ScS(100) on top of NiSi2(110) / r²SCAN+rVV10 / work of separation: 1.63 J/m² / shortest interatomic distance across the interface: 2.75 Å / Φ(ScS) − Φ(NiSi2): -1.93 eV
Ba5As2O2 in Ima2 / HSE06 + SOC / undoped electrical conductivity over relaxation time at 900 K: 0.00018 ×10¹⁸ per Ω m s